DFT results

[DFT-r2SCAN] O13Ti10 (C2/m): surface energy of the lowest termination of the easiest face = 1.04 J/m², work function of the lowest termination of the easiest face = 2.98 eV
[DFT-r2SCAN] Ca2Ga3 (Fdd2): surface energy of the lowest termination of the easiest face = 0.66 J/m², work function of the lowest termination of the easiest face = 2.86 eV